First-principles data

We ran r2SCAN on intermetallic TiCoNiIr in Pmmm and found that its 11 component of the elastic stiffness tensor in Voigt notation is 308 GPa, its 12 component of the elastic stiffness tensor in Voigt notation is 186 GPa, its 13 component of the elastic stiffness tensor in Voigt notation is 159 GPa, its 22 component of the elastic stiffness tensor in Voigt notation is 358 GPa, its 23 component of the elastic stiffness tensor in Voigt notation is 175 GPa and its 33 component of the elastic stiffness tensor in Voigt notation is 330 GPa.